DFT results

Task: estimate the r²SCAN+rVV10 result for AgFr5O2Se [P4/mmm].
Answer: silver electric field gradient (Vzz) -27.3 ×10²¹ V/m², asymmetry parameter of the electric field gradient at Ag 0.00, oxygen electric field gradient (Vzz) 8.95 ×10²¹ V/m², asymmetry parameter of the electric field gradient at O 0.00, absolute value of eQV_zz/h at the oxygen nucleus 5.54 MHz and highest NQR transition frequency for O 1.66 MHz

Task: estimate the r²SCAN+U result for MoFeO4F [C2/c].
Answer: iron electric field gradient (Vzz) 2.46 ×10²¹ V/m², asymmetry parameter of the electric field gradient at Fe 0.72, molybdenum electric field gradient (Vzz) -3.94 ×10²¹ V/m², asymmetry parameter of the electric field gradient at Mo 0.53, absolute value of eQV_zz/h at the molybdenum nucleus 2.10 MHz and highest NQR transition frequency for Mo 0.600 MHz

Q: What does DFT (r2SCAN) give for CuSnAsSe3 [P21/m]?
A: The copper electric field gradient (Vzz) is -2.33 ×10²¹ V/m², the asymmetry parameter of the electric field gradient at Cu is 0.47, the absolute value of eQV_zz/h at the copper nucleus is 12.4 MHz, the highest NQR transition frequency for Cu is 6.43 MHz, the tin electric field gradient (Vzz) is 7.06 ×10²¹ V/m² and the asymmetry parameter of the electric field gradient at Sn is 0.31.

Q: What does r²SCAN+rVV10 give for Y2BaSe4 [Pnma]?
A: The barium electric field gradient (Vzz) is 2.54 ×10²¹ V/m², the asymmetry parameter of the electric field gradient at Ba is 0.58, the absolute value of eQV_zz/h at the barium nucleus is 14.5 MHz and the highest NQR transition frequency for Ba is 7.64 MHz.

Task: estimate the r²SCAN+U result for Pu3BiRb4O12 [P-1].
Answer: bismuth electric field gradient (Vzz) 58.7 ×10²¹ V/m², asymmetry parameter of the electric field gradient at Bi 0.59, absolute value of eQV_zz/h at the bismuth nucleus 599 MHz and highest NQR transition frequency for Bi 97.0 MHz

Task: estimate the DFT (r2SCAN) result for Pd8TeSe2 [C2/m].
Answer: tellurium electric field gradient (Vzz) 14.7 ×10²¹ V/m², asymmetry parameter of the electric field gradient at Te 0.96, selenium electric field gradient (Vzz) 2.02 ×10²¹ V/m² and asymmetry parameter of the electric field gradient at Se 0.58

Q: What does DFT (r2SCAN) give for ordered Ba0.8Sr0.2Mg [P4/mmm]?
A: The strontium electric field gradient (Vzz) is 1.84 ×10²¹ V/m², the asymmetry parameter of the electric field gradient at Sr is 0.00, the absolute value of eQV_zz/h at the strontium nucleus is 13.5 MHz and the highest NQR transition frequency for Sr is 2.26 MHz.

Q: What does r²SCAN+rVV10 give for Ce4N2Te3 [Pnma]?
A: The nitrogen electric field gradient (Vzz) is -1.05 ×10²¹ V/m², the asymmetry parameter of the electric field gradient at N is 0.40, the absolute value of eQV_zz/h at the nitrogen nucleus is 0.517 MHz and the highest NQR transition frequency for N is 0.439 MHz.